Simulation summary

We ran DFT-r2SCAN on K2UW2O10 [Pnma, #62] and found that its shortest W–O bond length is 1.74 Å, its shortest U–O bond length is 1.81 Å and its shortest K–O bond length is 2.67 Å.
We ran r2SCAN+rVV10 on amorphous Si26Ge5Se56S13 (remark: a learned potential made the glass; its conductivities tend to be high) and found that its Cahill-Pohl minimum thermal conductivity at 300 K is 0.28 W/m·K, its Cahill–Pohl κ_min(T → ∞) is 0.28 W/m·K, its longitudinal wave velocity is 2.36 km/s and its shear-wave velocity V_S is 1.32 km/s.
We ran r2SCAN with HSE06 band edges on a Sr(Ag) center in AgCu2PS4 [I-42m, #121] (in the growth environment that most promotes this defect) and found that its formation energy ΔE_f with the Fermi level at the center of the bandgap is 1.99 eV.
When Ti3Sn [Cmcm, #63] is calculated with r2SCAN+SOC, the V/N is 17.8 Å³ per atom.
We ran DFT-r2SCAN on ZrNiIn2 [Cmcm] and found that its shear modulus of elasticity is 46.9 GPa, its elastic modulus (E) is 124 GPa, its Poisson's ratio σ is 0.32, its density is 8.40 g/cm³, its bulk modulus −V(∂P/∂V) is 117 GPa and its universal anisotropy is 2.9.
We ran diffusion Monte Carlo on cohesion (with LDA's fixed nodes) on Al9Si2O16(BO3) [Cm] and found that its DMC cohesive energy is 6.48 eV per atom.
We ran DFT-r2SCAN on ZrTi2Ru [Immm, #71] and found that its avg. Im ε_inter for λ from 800 to 2500 nm is 36.
We ran DFT-r2SCAN on La6CoIr2Pd [R3] and found that its reflectance dip wavelength is 430 nm and its reflectance at the local minimum of the reflection spectrum is 45 %.
We ran DFT-r2SCAN on Rb3Ca2Cl2F5 [I4/mmm, #139] and found that its electron DOS mass m_de is 0.48 m_e, its conduction-band effective DOS at 300 K is 8.4e+18 per cm³, its gap to the next-higher conduction band is 0.94 eV, its effective mass of holes is 3.2 m_e, its hole DOS effective mass is 8.0 m_e and its N_V (300 K) is 5.7e+20 per cm³.
We ran DFT-HSE06 on Au2InSn [P4/mmm, #123] and found that its average DOS within approximately ±0.2 eV of the Fermi level is 0.285 states/eV per atom, its single-crystal elastic constant C11 is 84.58 GPa, its single-crystal elastic constant C12 is 77.20 GPa, its single-crystal elastic constant C13 is 64.14 GPa, its single-crystal elastic constant C33 is 120.8 GPa and its single-crystal elastic constant C44 is -1.35 GPa.
We ran r2SCAN+rVV10 with HSE06 band edges on P63mc MgTe(10-10) grown on C2/c MgGeO3(110) and found that its valence-band edge of MgTe above that of MgGeO3 is 3.00 eV and its conduction-band edge of MgTe above that of MgGeO3 is 1.53 eV.
We ran r2SCAN+rVV10 on Ia-3 Dy2O3(110) covered by P-43m Cu3TaS4(110) and found that its work of separation is 1.11 J m⁻², its shortest interatomic distance across the interface is 1.85 Å and its interface dipole potential is 1.61 eV.
We ran DFT-r2SCAN on CaZnOSe [Pnma, #62] and found that its E_above_hull is 36 meV atom⁻¹, its atomisation energy per atom is 4.23 eV per atom and its density is 4.38 g/cm³.
When a Vac(Al) center in a-Al0.25Hf0.125O0.625 is calculated with DFT-HSE06 (remark: this method missed its lab check; a learned potential made the glass; only 3 of 6 sites gave a value), the site-to-site standard deviation of the vertical transition level (-3 → -2) relative to the valence band maximum is 0.19 eV.
When GePO3F [P21/c, #14] (T = 300 K) is calculated with r2SCAN+rVV10, the phonon frequency below which 50% of the heat is carried is 50 cm^-1 and the phonon frequency below which 90% of the heat is carried is 248 cm^-1.
We ran DFT-HSE06 on SrGa2Te4 [Cccm] and found that its electronic dielectric constant is 7.79, its refractive index is 2.79, its double refraction is 0.430, its below-bandgap Fresnel reflectance is 0.223 and its electronic polarisability is 38.0 Å³ per formula unit.